Simulation summary

* MnIrGe (space group No. 189): r2SCAN density of electronic states at εF 0.37 per eV per atom